Simulation summary

Ir2Cu2Ag in #12 by PET-OMat-S (machine-learned potential) -> cell volume (10 atoms) 142.2 Å³
Sn3Hf3C4Ge2 in #25 by r2SCAN -> unit-cell volume (12 atoms) 233.0 Å³
HgGa2S2 in #164 by r²SCAN+rVV10 -> volume of the conventional unit cell 114.7 Å³, number of formula units Z 1, volume per atom 22.94 Å³
Li2PdF4 in #87 by r²SCAN+rVV10 -> unit cell volume (Z = 2) 173.5 Å³, volume per atom 12.39 Å³
Rh3Zn2Sb in #164 by r2SCAN -> unit cell volume (Z = 1) 87.23 Å³
BiO2 in #216 by r2SCAN -> cell volume V (96 atoms) 1380 Å³, volume per atom 14.37 Å³
ScSiGe in #63 by PBEsol -> conventional cell volume (12 atoms) 205.8 Å³, volume per atom 17.15 Å³
K2BaCo2F8 in R-3m by PBE+U -> unit cell volume (hexagonal axes, 39 atoms) 700.0 Å³